{"compound": "CaPuGe2O7", "space_group": "C2", "method": "r2SCAN shifted to the HSE06 gap", "refractive index in the long-wavelength limit": 1.79, "high-frequency relative permittivity": 3.20, "refractive index at a wavelength of 589 nm": 1.82, "long-wavelength refractive-index anisotropy": 0.046, "Δn at 589 nm": 0.051, "reciprocal dispersive power": 39}
{"compound": "orthorhombic CuC2N3", "space_group": "Cmcm", "method": "r2SCAN+rVV10 shifted to the HSE06 gap", "refractive index in the long-wavelength limit": 2.07, "high-frequency relative permittivity": 4.28, "refractive index at a wavelength of 589 nm": 2.16, "long-wavelength refractive-index anisotropy": 0.896, "Δn at 589 nm": 0.989, "reciprocal dispersive power": 15}
{"compound": "olivine Fe2GeS4", "method": "r2SCAN shifted to the HSE06 gap", "refractive index in the long-wavelength limit": 2.72, "high-frequency relative permittivity": 7.42, "refractive index at a wavelength of 589 nm": 3.07, "long-wavelength refractive-index anisotropy": 0.146, "Δn at 589 nm": 0.203, "lowest photon energy with direct absorption coefficient α_dir ≥ 1 μm⁻¹ [eV]": 2.22}
{"compound": "monoclinic C13H14BrNO3", "space_group": "C2", "method": "r2SCAN+rVV10 shifted to the HSE06 gap", "refractive index in the long-wavelength limit": 1.69, "high-frequency relative permittivity": 2.87, "refractive index at a wavelength of 589 nm": 1.72, "long-wavelength refractive-index anisotropy": 0.076, "Δn at 589 nm": 0.086, "reciprocal dispersive power": 36}
{"compound": "triclinic TlC6OF5", "space_group": "P-1", "method": "r2SCAN+rVV10 shifted to the HSE06 gap", "refractive index in the long-wavelength limit": 1.79, "high-frequency relative permittivity": 3.22, "refractive index at a wavelength of 589 nm": 1.84, "long-wavelength refractive-index anisotropy": 0.356, "Δn at 589 nm": 0.393, "reciprocal dispersive power": 23}
{"compound": "orthorhombic AuLaBaSe3", "space_group": "Cmcm", "method": "r2SCAN+rVV10 shifted to the HSE06 gap", "refractive index in the long-wavelength limit": 2.67, "high-frequency relative permittivity": 7.12, "refractive index at a wavelength of 589 nm": 2.95, "long-wavelength refractive-index anisotropy": 0.057, "Δn at 589 nm": 0.097, "lowest photon energy with direct absorption coefficient α_dir ≥ 1 μm⁻¹ [eV]": 2.38}
{"compound": "tetragonal Sc2Sr3O5Se", "space_group": "P4/mmm", "method": "r2SCAN shifted to the HSE06 gap", "refractive index in the long-wavelength limit": 2.06, "high-frequency relative permittivity": 4.23, "refractive index at a wavelength of 589 nm": 2.12, "long-wavelength refractive-index anisotropy": 0.010, "Δn at 589 nm": 0.014, "reciprocal dispersive power": 25}
{"compound": "rhombohedral PtPbF6", "space_group": "R-3m", "method": "r2SCAN shifted to the HSE06 gap + spin-orbit coupling", "refractive index in the long-wavelength limit": 1.82, "high-frequency relative permittivity": 3.31, "refractive index at a wavelength of 589 nm": 1.85, "long-wavelength refractive-index anisotropy": 0.076, "Δn at 589 nm": 0.080, "reciprocal dispersive power": 37}